First-principles data

- 2H-tungsten disulfide, scheme: MBD-FI, parts: layers: HSE06+TS (on r2SCAN+D4's structures) exfoliation energy in HSE06+TS 34.3 meV/Å²